DFT results

DFT-HSE06 gives C migration by the vacancy mechanism in Si2N2O (orthorhombic, on N's site, paired with a vacancy of N, charge 0) (remark: this method missed its lab check) an activation energy for migration along [0 0 1] of 5.72 eV.
DFT-r2SCAN gives tetragonal Ba4SrIn (P4/mmm) an In NQCC (absolute value) of 116 MHz and a maximum indium nuclear quadrupole resonance (NQR) frequency of 19.4 MHz.
DFT-r2SCAN predicts that Ba2AgCu (R3m) (-3% biaxial strain in the (11-20) plane, other dimensions held) has a lowest q = 0 optical phonon frequency ν_opt (minus sign if imaginary) of 45.31 cm⁻¹.
DFT-r2SCAN gives rhombohedral YCrS3 (R3c) a mean atomic volume of 20.5 A^3/atom.
DFT-HSE06 gives InV(BF4)F2 (P1) a calculated E_g (1L) of 2.99 eV.
r2SCAN+U gives trigonal Mg2VO3 (P-3m1) (at 300 K) a median MFP of heat-carrying phonons of 27 nm, a median group velocity of heat-carrying phonons of 4.3 km/s and a median lifetime of the phonons responsible for heat conduction of 7.5 ps.
DFT-r2SCAN predicts that Cs2Li3GaO4 (Ibam) has a c-axis electron effective mass of 0.39 m_e, an electron effective mass along [100] of 0.49 m_e and an electron effective mass along b of 0.57 m_e.
DFT-r2SCAN gives orthorhombic aluminum magnesium boride (at 300 K) a frequency at 50% cumulative lattice thermal conductivity of 144 cm⁻¹ and a frequency at 90% cumulative lattice thermal conductivity of 425 cm⁻¹.